Computed values

Crystal  Space group  Case  Functional  Remark  Result
NiRu4P3  P63mc, #186  -  DFT (r2SCAN)  -  ΔHf -0.6 eV per atom
Cs2CuPu3O12  C2/m, #12  -  DFT (r2SCAN)  -  total DOS at the Fermi energy calculated with SOC 0.10 per eV per atom
TiS2  R-3m  electrons  r2SCAN + SOC  The undoped crystal's own electrons and holes change the coefficient by 10 μV/K or more up to 10¹⁹ per cm³ at 300 K, up to 10²⁰ at 600 K and up to 10²⁰ at 900 K, and the second set's often at heavier doping and lower temperature too. Those values, of which some even have their sign reversed, hang on the gap, and on giving electrons and holes the same relaxation time. r2SCAN usually makes a gap too narrow. HSE06 gives these bands a gap of 0.61 eV  Seebeck coefficient at 900 K and a carrier concentration of 1e+18 cm⁻³ 66 μV K⁻¹; Seebeck coefficient at 900 K and a carrier concentration of 1e+19 cm⁻³ 55 μV K⁻¹; Seebeck coefficient at 900 K and a carrier concentration of 1e+20 cm⁻³ -61 μV K⁻¹; Seebeck coefficient at 900 K and a carrier concentration of 1e+21 cm⁻³ -169 μV K⁻¹
V3Mn  Cmcm  -  DFT (r2SCAN)  -  ΔHf -0.1 eV per atom